First-principles data

Calculations on Zr4Ta3 (No. 191) with r2SCAN yield a permittivity at 633 nm (ε1) of -3.5 and a permittivity at 633 nm (ε2) of 28.
Calculations on AgGa2ZrO6 (No. 14) with r2SCAN yield a formation energy of -2.04 eV/atom.
Calculations on Cd4MgZnSe5Te (No. 8) with BLYP+D3(BJ) yield a formation energy of -0.63 eV/atom.
With r2SCAN, we obtain for Cu2ZnSnSeS3 (No. 1) (remark: signs depend on the cell's orientation) a piezoelectric stress coefficient (e21) of -0.06 C/m², a piezoelectric stress coefficient (e22) of -0.02 C/m², a piezoelectric stress coefficient (e23) of -0.03 C/m², a piezoelectric stress coefficient (e24) of 0.05 C/m², a piezoelectric stress coefficient (e25) of 0.14 C/m² and a piezoelectric stress coefficient (e26) of -0.01 C/m².
Calculations on Rb3LaDy2Te6 (No. 12) with r2SCAN+rVV10 yield a nearest neighbours (Dy–Te) of 3.10 Å, a nearest neighbours (La–Te) of 3.22 Å and a nearest neighbours (Rb–Te) of 3.56 Å.
Calculations on Sr2AgAu3Bi4 (P-4m2) with r2SCAN+rVV10 yield a reflectance (450 nm) of 47 %, a reflectance (550 nm) of 49 %, a reflectance (633 nm) of 51 % and a reflectance (650 nm) of 51 %.
With r2SCAN+rVV10, we obtain for CuSn2As3 (No. 9) an elastic constant (C44) of 27.9 GPa, an elastic constant (C55) of 28.6 GPa, an elastic constant (C66) of 35.8 GPa, an elastic constant (C15) of 10.3 GPa, an elastic constant (C25) of -10.2 GPa and an elastic constant (C35) of -0.4 GPa.
Calculations on Na2GdCl5 (No. 62) with r2SCAN yield a rms displacement at 298 K (Cl, a) of 0.155 Å, a rms displacement at 298 K (Cl, b) of 0.160 Å and a rms displacement at 298 K (Cl, c) of 0.150 Å.
Calculations on CuGeAsTe (No. 160) (temperature: 300, mass of: Te, mass: 79.0) with Boltzmann equation in the hybrid HSE06, with Te's mass set to 79 (remark: without scattering by electrons; metallic, and in good metals electrons carry most of the heat; the lattice part leaves out scattering by electrons, so may be too high) yield a mean lattice thermal conductivity at 300 K by the Boltzmann equation in HSE06, with one element's mass changed of 11.61 W/(m K), a lattice thermal conductivity in its best direction at 300 K by the Boltzmann equation in HSE06, with one element's mass changed of 12.06 W/(m K), a lattice thermal conductivity in its worst direction at 300 K by the Boltzmann equation in HSE06, with one element's mass changed of 10.71 W/(m K), a ratio of the best direction's lattice thermal conductivity to the worst's at 300 K by the Boltzmann equation in HSE06, with one element's mass changed of 1.13, a mean lattice thermal conductivity with one isotope of each element at 300 K by the Boltzmann equation in HSE06, with one element's mass changed of 11.85 W/(m K) and a lattice thermal conductivity along a at 300 K by the Boltzmann equation in HSE06, with one element's mass changed of 12.06 W/(m K).
Calculations on Na6VO5Br (F-43m) with HSE06 yield a calculated least direct gap of 4.14 eV and a calculated band gap with spin-orbit coupling of 4.12 eV.
With r2SCAN, we obtain for Zr3Pt12Al (P4/mmm) a volume of 15.9 Å³/atom.
Calculations on AlMo4S8 (No. 160) with r2SCAN shifted to the HSE06 gap yield a calculated onset above band gap of 0.11 eV, an onset of direct absorption at 10 per μm of 1.35 eV, a direct absorption at 589 nm of 9.5 per μm and an efficiency of an ideal solar cell 0.5 μm thick by direct absorption of 21.3 %.
Calculations on CsAlTe2 (No. 71) (P = 8 GPa) with PBEsol yield a volume of 29.7 Å³/atom.
Calculations on ScSi (Pnma) with WC yield a calculated band gap of 0.00 eV. When ScSi (Cmcm) is measured, the band gap is 0 eV (metallic, no gap).
Calculations on YScRuPt (F-43m) with r2SCAN yield a permittivity at 633 nm (ε1) of -5.3 and a permittivity at 633 nm (ε2) of 9.7.
With r2SCAN, we obtain for Hf6In2N (No. 164) a site moments (Hf) of 0.07 μB.
Calculations on AlGaTe3 (Pmm2) with HSE06 yield a mean electron effective mass of 0.25 m_e.
Calculations on Ca2CuSn (No. 123) with r2SCAN yield a volume of 24.9 Å³/atom.
With r2SCAN, we obtain for PdRh5Te8 (F-43m) a volume of 23.9 Å³/atom.
With HSE06, we obtain for CrF3 (P4/mbm) a sizes of the largest moments within atomic spheres (Cr) of 2.42 μB. When CrF3 (rhombohedral VF3 type, R-3c) is measured, the ordered moment is 3 μB (for Cr, neutron diffraction).
With r2SCAN+rVV10, we obtain for hexagonal Ge2Sb2Te5 (P-3m1) (remark: doubtful: the k-mesh, or the interpolation on it, may be too coarse) a density of states within about 0.2 eV of the Fermi level of 0.100 states/eV per atom.
With r2SCAN+rVV10, we obtain for PbCuCrS3 (No. 63) a volume of 18.3 Å³/atom.
With r2SCAN, we obtain for YSnI (No. 129) a formation energy of -1.03 eV/atom.
Calculations on Pd2Zn3Al (C2/c) with r2SCAN yield a reflectance (450 nm) of 51 %, a reflectance (550 nm) of 56 %, a reflectance (633 nm) of 63 % and a reflectance (650 nm) of 65 %.